Simulation summary

At the r2SCAN+D3(BJ)-ATM level, Cd<sub>2</sub>InKSe<sub>2</sub>Te<sub>2</sub> [Fmm2] (remark: doubtful: the cell and its end members may not have kept one structure) shows a mixing energy relative to KCd<sub>2</sub>InSe<sub>4</sub> and KCd<sub>2</sub>InTe<sub>4</sub> in the I-42m structure of -9.999 meV per atom.